LaTaB4 (P6/mmm) by r²SCAN → E_hull 52 meV atom⁻¹, cohesive energy Ec 6.74 eV per atom, density of states at the Fermi energy 0.15 per eV per atom, bare Sommerfeld coefficient 2.04 mJ/(mol K²), D_calc 9.02 g/cm3, formation energy E_f calculated with spin–orbit coupling (SOC) -0.630 eV per atom
Sc-Pt-Al compound Sc4Pt5Al (P4/mmm) by r²SCAN → E_hull 53 meV atom⁻¹, cohesive energy Ec 6.05 eV per atom, density of states at the Fermi energy 0.42 per eV per atom, bare Sommerfeld coefficient 9.8 mJ/(mol K²), D_calc 11.51 g/cm3, formation energy E_f calculated with spin–orbit coupling (SOC) -1.215 eV per atom
Ba5Rh2O9 (P321) by r²SCAN → E_hull 0.0 meV atom⁻¹, cohesive energy Ec 5.16 eV per atom, density of states at the Fermi energy 0.40 per eV per atom, bare Sommerfeld coefficient 15.0 mJ/(mol K²), D_calc 6.55 g/cm3
MnGaSe3 (Cmc21) by r²SCAN+rVV10 → isochoric molar heat capacity at 50 K 43.0 J/(mol K), isochoric molar heat capacity at 100 K 83.5 J/(mol K), isochoric molar heat capacity at 200 K 111.0 J/(mol K), isochoric molar heat capacity at 298 K 118.0 J/(mol K), isochoric molar heat capacity at 600 K 123.0 J/(mol K), isochoric molar heat capacity at 1000 K 124.0 J/(mol K)
La2MnRhSi4 (lanthanum manganese rhodium silicide) (Amm2) by r²SCAN → E_hull 16 meV atom⁻¹, cohesive energy Ec 5.22 eV per atom, density of states at the Fermi energy 0.43 per eV per atom, bare Sommerfeld coefficient 8.08 mJ/(mol K²), D_calc 5.94 g/cm3
G-phase Zr6Ni16Si7 by r²SCAN → E_hull 0.0 meV atom⁻¹, cohesive energy Ec 5.66 eV per atom, density of states at the Fermi energy 0.56 per eV per atom, bare Sommerfeld coefficient 38.6 mJ/(mol K²), D_calc 7.57 g/cm3
Ra3EuTa2O9 (P-3m1) by r²SCAN → E_hull 0.0 meV atom⁻¹, cohesive energy Ec 6.43 eV per atom, density of states at the Fermi energy 0.17 per eV per atom, bare Sommerfeld coefficient 6.0 mJ/(mol K²), D_calc 9.40 g/cm3, formation energy E_f calculated with spin–orbit coupling (SOC) -3.220 eV per atom
CaPdNiP2 (calcium palladium nickel phosphide) (I-4m2), under uniaxial strain of +3.6% in the [001] direction, other dimensions fixed by PBEsol+DMFT → Sommerfeld coefficient γ 6.745 mJ/(mol K²)